r2SCAN meta-GGA predicts that hexagonal V2SiN2S2 in P-6m2 has a conventional cell volume of 80.78 Å³ and a number of atoms in the cell of 7.
DFT (PBEsol) predicts that rhombohedral Ba2NiP in R3m has a conventional cell volume (hexagonal axes, 12 atoms) of 371.6 Å³.
r2SCAN+D3(BJ) predicts that Ir2RhP3I5Cl in Cm has a volume of the unit cell (24 atoms) of 596.8 Å³ and a volume per atom of 24.87 Å³.
HSE06 hybrid DFT predicts that ZnInPS in R3m has a unit cell volume (hexagonal axes) of 277.3 Å³ and a number of atoms in the cell of 12.
DFT (PBEsol) predicts that Sr2SnO4 in Cmce has a conventional cell volume of 413.2 Å³, a number of atoms in the cell of 28 and a volume per atom of 14.76 Å³.
PET-OMat-S (machine-learned potential) predicts that Mg4Ga2O7 in P63/mmc has a unit cell volume of 302.1 Å³ and a number of formula units Z of 2.
DFT (PBEsol) predicts that BeAlSiO4(OH) in P21/c has a unit cell volume of 313.6 Å³ and a number of atoms in the cell of 36.
SCAN predicts that zinc-blende SnC in F-43m has a cell volume of 128.0 Å³ and a number of formula units Z of 4.
r2SCAN meta-GGA predicts that tetragonal CrBe16Sn7Ge8As32 in P-4 has a unit cell volume of 1334 Å³, a number of formula units Z of 1 and a volume per atom of 20.84 Å³.
HSE06 hybrid DFT predicts that orthorhombic PtSbTe in Pmn2_1 has a volume of the conventional unit cell of 148.1 Å³, a number of atoms in the cell of 6 and a volume per atom of 24.68 Å³.
DFT (PBEsol) predicts that Ga3N2As in P3m1 has a volume of the unit cell of 87.93 Å³ and a number of formula units Z of 1.
HSE06 hybrid DFT predicts that Be2SiO4 in R-3 has a cell volume V (hexagonal axes, Z = 18) of 1106 Å³.
r2SCAN+rVV10 gives Ta2Nb4GaAl3 in Immm a unit cell volume (40 atoms) of 670.8 Å³ and a volume per atom of 16.77 Å³.
DFT (PBEsol) gives CsCl-type RbI in Pm-3m a conventional cell volume (2 atoms) of 82.49 Å³.
DFT (PBE) predicts that trigonal HgZnTe2 in P3m1 has a unit cell volume of 132.5 Å³ and a number of formula units Z of 1.
r2SCAN+rVV10 predicts that Ca2AgPI2 in P63/mmc has a unit cell volume of 357.2 Å³, a number of formula units Z of 2 and a volume per atom of 29.77 Å³.